Simulation summary

| Crystal | Space group | Theory | Mean atomic volume [Å3/atom] |
|---|---|---|---|
| tetragonal PaTcPO | P4/nmm | r2SCAN | 15.3 |